AlBiTeCl4 in I-4 | r2SCAN+rVV10 | D_calc 3.93 g cm⁻³ | E_hull (compound itself excluded from the hull) 10 meV/atom | cohesive energy 3.36 eV per atom
InAg6Al in P4/mmm | GGA-PBEsol | D_calc 9.640 g cm⁻³ | average distance from each atom to its closest neighbor 2.816 Å | a-axis length 5.967 Å | lattice parameter c 3.817 Å | average distance from the In site to its 12 nearest neighbors 2.931 Å